[MACE-MPA-0 (machine-learned potential)] AgGaSe₂ (Ama2): energy relative to the I-42d order = 59.98 meV/atom